Mo2S3Se (space group P-3m1, No. 164)
functional: GFN1-xTB (tight binding)
remark: doubtful: it relaxed to a cell whose proportions differ from the given one's by over 8%
unit cell volume (12 atoms): 221.5 Å³

η-AuSn4 (space group Ccce)
functional: PET-OMat-S (machine-learned potential)
unit cell volume: 528.8 Å³
number of atoms in the cell: 20
volume per atom: 26.44 Å³